First-principles data

Pb<sub>2</sub>WO<sub>5</sub> (lead tungsten oxide) [C2/m, no. 12] / r²SCAN+U / cell volume 564.8 Å³ / number of formula units Z 4 / volume per atom 17.65 Å³
TiH [Fm-3m] / r2SCAN / volume of the unit cell (64 atoms) 637.4 Å³ / volume per atom 9.960 Å³